At the GGA-PBEsol level, orthorhombic TlCuMgSe2 (space group Cccm) shows a net magnetic moment of 0.0 μB per atom. At the r²SCAN level, BaCoF5 (space group P21) shows a net magnetic moment of 0.0 μB per atom. At the r²SCAN level, trigonal Ba5Fe11BO23 (space group P3) (remark: the magnetic order is undecided) shows a net magnetic moment of 0.1 μB per atom. According to r²SCAN+rVV10, cubic radium telluride (space group Pm-3m) has a net magnetic moment of 0.0 μB per atom. According to r²SCAN+rVV10, orthorhombic zirconium diphosphide (space group Pnma) has a net magnetic moment of 0.0 μB per atom. At the r²SCAN level, tetragonal platinum manganese (space group I41/amd) shows a net magnetic moment of 0.0 μB per atom. At the r²SCAN+rVV10 level, RbAgO2 (space group Pmmm) shows a net magnetic moment of 0.0 μB per atom. According to r²SCAN, orthorhombic RuOsB2 (space group Imm2) has a net magnetic moment of 0.0 μB per atom. At the GGA-PBE level, orthorhombic LiTl2TaS4 (space group Ama2) shows a net magnetic moment of 0.0 μB per atom. According to r²SCAN, cubic Mg3ZnO4 (space group Pm-3m) has a net magnetic moment of 0.0 μB per atom. At the r²SCAN level, hexagonal YPt5 (space group P63mc) (remark: the magnetic order is undecided) shows a net magnetic moment of 0.1 μB per atom. At the r²SCAN level, hexagonal KTaSe2 (space group P63/mmc) shows a net magnetic moment of 0.0 μB per atom.